Ca2CrTaO6 in P21/m | r²SCAN+U | mean Bader basin volume (Ca): 11.4 Å³ | mean Bader basin volume (Cr): 7.7 Å³ | mean Bader basin volume (Ta): 8.8 Å³ | mean Bader basin volume (O): 12.7 Å³
Ba2NH in R-3m | r2SCAN (remark: without LO-TO splitting) | highest zone-center phonon: 670 cm⁻¹
CaAgGa in P-6m2 | r2SCAN | mean Bader charge (Ca): 1.39 e | mean Bader charge (Ag): -0.84 e | mean Bader charge (Ga): -0.55 e
La2Y in P-3m1 | r2SCAN | absorption of a small sphere in water (400 to 700 nm): 16 μm²/μm³ | absorption of a small sphere in water (700 to 1350 nm): 4.4 μm²/μm³
V2NiRh in I4/mmm | r2SCAN | colour CIELAB (L*): 85 | colour CIELAB (a*): 1 | colour CIELAB (b*): 4 | colour CIELAB (C*): 4
La2Ni3RuSi4 in P-4m2 | r2SCAN | elastic constant (C11): 247 GPa | elastic constant (C12): 76.6 GPa | elastic constant (C13): 95.8 GPa | elastic constant (C33): 182 GPa | elastic constant (C44): 98.9 GPa | elastic constant (C66): 72.1 GPa
BaSrZn2Sn2 in P-3m1 | r²SCAN+SOC | density of states within about 0.4 eV of the Fermi level: 0.250 states/eV per atom
DyCuSn in P63/mmc, conduction-band electrons | r²SCAN+SOC (remark: The undoped crystal's own electrons and holes change the coefficient by 10 μV/K or more up to 10²¹ per cm³ at 300 K, up to 10²¹ at 600 K and up to 10²¹ at 900 K, and the second set's often at heavier doping and lower temperature too. Those values hang on the overlap, and on giving electrons and holes the same relaxation time. r2SCAN can close a real gap. In the DFT code and without spin-orbit coupling, HSE06 gives these bands no gap) | Seebeck coefficient at 900 K (doping 1e+18 per cm³): -11 μV/K | Seebeck coefficient at 900 K (doping 1e+19 per cm³): -11 μV/K | Seebeck coefficient at 900 K (doping 1e+20 per cm³): -11 μV/K | Seebeck coefficient at 900 K (doping 1e+21 per cm³): -13 μV/K